rhombohedral Sn4AuPd2 (R-3m) was studied in DFT (r2SCAN), where its B0 equals 94 GPa.

Within DFT (r2SCAN), AgScS2 (R3m) is found to have a B0 of 73 GPa.

Within DFT (r2SCAN), double perovskite OsBa2NaO6 is found to have a B0 of 94 GPa.

tetragonal PbCu2BeS4 (I-42m) was studied in SevenNet-0 (machine-learned potential), where its B0 equals 76 GPa.

tetragonal MgCa3Ba4 (P4/mmm) was studied in DFT (r2SCAN), where its B0 equals 13 GPa.

As2Ir2O7 (Fd-3m) was studied in MACE-MPA-0 (machine-learned potential), where its B0 equals 173 GPa.

orthorhombic CuIr4Ta3 (Pmmm) was studied in hybrid DFT (HSE06), where its B0 equals 290 GPa.

Within DFT (r2SCAN), tetragonal TaSc4N5 (I4/m) is found to have a B0 of 242 GPa.

Within DFT (PBEsol), orthorhombic Be2IrNb2 (Immm) is found to have a B0 of 216 GPa.

tetragonal MoGd2O6 (I-42m) was studied in DFT (r2SCAN), where its B0 equals 126 GPa.

Within DFT (r2SCAN), NiO2 (C2/m) is found to have a B0 of 150 GPa.

monoclinic CdLiNaSiSe4 (Pc) was studied in r2SCAN+rVV10, where its B0 equals 35 GPa.

Rb2MnSnS4 (I-42m) was studied in MACE-MPA-0 (machine-learned potential), where its B0 equals 23 GPa.

Within DFT (r2SCAN), monoclinic Mg3BaSi2 (C2/m) is found to have a B0 of 47 GPa.

Within r2SCAN+U, triclinic Ta2CrCa2O8 (P-1) is found to have a B0 of 96 GPa.

orthorhombic Mo2YSiC (Cmcm) was studied in DFT (r2SCAN), where its B0 equals 176 GPa.